Simulation summary

Cu₄Zr₃Ge₂ (space group No. 189) by DFT-r2SCAN => resistivity at 300 K (a) 80 μΩ cm, resistivity at 300 K (c) 73 μΩ cm
GaAuZr (space group No. 187) by DFT-r2SCAN => resistivity at 300 K (a) 45 μΩ cm, resistivity at 300 K (c) 95 μΩ cm
Sc3Rh4In (space group R-3m) by DFT-r2SCAN => resistivity at 300 K (a) 19 μΩ cm, resistivity at 300 K (c) 16 μΩ cm
Rh₂LiSi₂ (space group No. 127) by DFT-r2SCAN => resistivity at 300 K (a) 25 μΩ cm, resistivity at 300 K (c) 26 μΩ cm